Simulation summary

When CoPdAu₂Sn₄ (C2/m) is calculated with DFT (r2SCAN), the minimum distance from Au to its nearest neighbors is 2.671 Å and the first-shell Au bond distance (max.) is 2.930 Å.